Computed values

Compound, Space group, System, Method, Result
schafarzikite (FeSb2O4), -, 121Sb Mössbauer parameters, r²SCAN, Sb IS vs. InSb -2.57 mm/s; electric quadrupole interaction parameter eQV_zz for antimony 16.36 mm/s; antimony electric field gradient (Vzz) -37.3 ×10²¹ V/m²; ηQ(Sb) 0.12
strontium nickel bismuth antimonide (SrNi2BiSb), P21/m, 121Sb Mössbauer parameters, r²SCAN, Sb IS vs. InSb 1.84 mm/s; electric quadrupole interaction parameter eQV_zz for antimony -1.09 mm/s; antimony electric field gradient (Vzz) 2.49 ×10²¹ V/m²; ηQ(Sb) 0.90
NiSbP, P213, 121Sb Mössbauer spectrum, r²SCAN, Sb IS vs. InSb -1.25 mm/s; electric quadrupole interaction parameter eQV_zz for antimony -4.31 mm/s; antimony electric field gradient (Vzz) 9.84 ×10²¹ V/m²; ηQ(Sb) 0.00
Sc2SbSe, Pmmn, 121Sb Mössbauer parameters, r²SCAN, Sb IS vs. InSb 1.48 mm/s; electric quadrupole interaction parameter eQV_zz for antimony -0.77 mm/s; antimony electric field gradient (Vzz) 1.77 ×10²¹ V/m²; ηQ(Sb) 0.56
gold bismuth antimonide (Au3Bi5Sb), P31m, 121Sb Mössbauer parameters, r²SCAN+rVV10, Sb IS vs. InSb -2.10 mm/s; electric quadrupole interaction parameter eQV_zz for antimony -0.99 mm/s; antimony electric field gradient (Vzz) 2.25 ×10²¹ V/m²; ηQ(Sb) 0.00
Sr4SbSe2, Cmcm, 121Sb Mössbauer parameters, r²SCAN+rVV10, Sb IS vs. InSb 1.30 mm/s; electric quadrupole interaction parameter eQV_zz for antimony 6.13 mm/s; antimony electric field gradient (Vzz) -14.0 ×10²¹ V/m²; ηQ(Sb) 0.78
La2Pd6BSb, R-3m, 121Sb Mössbauer parameters, r²SCAN, Sb IS vs. InSb 2.62 mm/s; electric quadrupole interaction parameter eQV_zz for antimony -0.99 mm/s; antimony electric field gradient (Vzz) 2.26 ×10²¹ V/m²; ηQ(Sb) 0.00
praseodymium copper antimonide (Pr3Cu3Sb4), I-43d, 121Sb Mössbauer parameters, r²SCAN, Sb IS vs. InSb 1.02 mm/s; electric quadrupole interaction parameter eQV_zz for antimony 7.88 mm/s; antimony electric field gradient (Vzz) -18.0 ×10²¹ V/m²; ηQ(Sb) 0.00
platinum gallium antimonide (Pt8Ga2Sb), C2/m, 121Sb Mössbauer parameters, r²SCAN, Sb IS vs. InSb 1.18 mm/s; electric quadrupole interaction parameter eQV_zz for antimony -8.41 mm/s; antimony electric field gradient (Vzz) 19.2 ×10²¹ V/m²; ηQ(Sb) 0.84
RhSbTe, Pca21, 121Sb Mössbauer parameters, r²SCAN, Sb IS vs. InSb -0.39 mm/s; electric quadrupole interaction parameter eQV_zz for antimony -13.15 mm/s; antimony electric field gradient (Vzz) 30.0 ×10²¹ V/m²; ηQ(Sb) 0.02
Pd3Sb2S2, I213, 121Sb Mössbauer parameters, r²SCAN, Sb IS vs. InSb -3.45 mm/s; electric quadrupole interaction parameter eQV_zz for antimony -6.12 mm/s; antimony electric field gradient (Vzz) 14.0 ×10²¹ V/m²; ηQ(Sb) 0.00
MnSb2H4F16, P-1, 121Sb Mössbauer parameters, r²SCAN+rVV10, Sb IS vs. InSb 9.85 mm/s; electric quadrupole interaction parameter eQV_zz for antimony 4.38 mm/s; antimony electric field gradient (Vzz) -9.98 ×10²¹ V/m²; ηQ(Sb) 0.64
titanium indium antimonide (Ti6InSb), Pm-3, 121Sb Mössbauer parameters, r²SCAN, Sb IS vs. InSb 2.76 mm/s; electric quadrupole interaction parameter eQV_zz for antimony 0.00 mm/s
cesium strontium europium antimonide (Cs2SrEuSb2), P-4m2, 121Sb Mössbauer parameters, r²SCAN+rVV10, Sb IS vs. InSb 1.18 mm/s; electric quadrupole interaction parameter eQV_zz for antimony -1.79 mm/s; antimony electric field gradient (Vzz) 4.08 ×10²¹ V/m²; ηQ(Sb) 0.15
titanium indium antimonide (Ti6InSb2), P-62m, 121Sb Mössbauer parameters, r²SCAN, Sb IS vs. InSb 2.20 mm/s; electric quadrupole interaction parameter eQV_zz for antimony -3.53 mm/s; antimony electric field gradient (Vzz) 8.04 ×10²¹ V/m²; ηQ(Sb) 0.00
cesium antimonide (Cs3Sb2), C2/c, 121Sb Mössbauer parameters, r²SCAN+rVV10, Sb IS vs. InSb -0.08 mm/s; electric quadrupole interaction parameter eQV_zz for antimony -11.44 mm/s; antimony electric field gradient (Vzz) 26.1 ×10²¹ V/m²; ηQ(Sb) 0.87
calcium antimonide (Ca5Sb2), C2/c, 121Sb Mössbauer parameters, r²SCAN+rVV10, Sb IS vs. InSb 1.25 mm/s; electric quadrupole interaction parameter eQV_zz for antimony -2.95 mm/s; antimony electric field gradient (Vzz) 6.74 ×10²¹ V/m²; ηQ(Sb) 0.72
BiSbAs, C2/m, 121Sb Mössbauer spectrum, r²SCAN+rVV10, Sb IS vs. InSb -2.34 mm/s; electric quadrupole interaction parameter eQV_zz for antimony -2.78 mm/s; antimony electric field gradient (Vzz) 6.33 ×10²¹ V/m²; ηQ(Sb) 0.95
Ni7GeSb2, I4/mmm, 121Sb Mössbauer spectrum, r²SCAN, Sb IS vs. InSb 2.13 mm/s; electric quadrupole interaction parameter eQV_zz for antimony 4.67 mm/s; antimony electric field gradient (Vzz) -10.7 ×10²¹ V/m²; ηQ(Sb) 0.00
TaSbO4, Pc, 121Sb Mössbauer parameters, r²SCAN, Sb IS vs. InSb -6.87 mm/s; electric quadrupole interaction parameter eQV_zz for antimony 11.50 mm/s; antimony electric field gradient (Vzz) -26.2 ×10²¹ V/m²; ηQ(Sb) 0.13
Rb4La3SbS8, R-3m, 121Sb Mössbauer parameters, r²SCAN+rVV10, Sb IS vs. InSb -8.65 mm/s; electric quadrupole interaction parameter eQV_zz for antimony 1.15 mm/s; antimony electric field gradient (Vzz) -2.62 ×10²¹ V/m²; ηQ(Sb) 0.00
Ba2Eu2BiSbO, I4mm, 121Sb Mössbauer parameters, r²SCAN+rVV10, Sb IS vs. InSb 1.49 mm/s; electric quadrupole interaction parameter eQV_zz for antimony 0.18 mm/s; antimony electric field gradient (Vzz) -0.41 ×10²¹ V/m²; ηQ(Sb) 0.00
Ag2SbAsS4, Imma, 121Sb Mössbauer parameters, r²SCAN, Sb IS vs. InSb -8.31 mm/s; electric quadrupole interaction parameter eQV_zz for antimony 0.45 mm/s; antimony electric field gradient (Vzz) -1.02 ×10²¹ V/m²; ηQ(Sb) 0.21
Rh2SbAs, P21/m, 121Sb Mössbauer spectrum, r²SCAN, Sb IS vs. InSb 1.01 mm/s; electric quadrupole interaction parameter eQV_zz for antimony -6.04 mm/s; antimony electric field gradient (Vzz) 13.8 ×10²¹ V/m²; ηQ(Sb) 0.80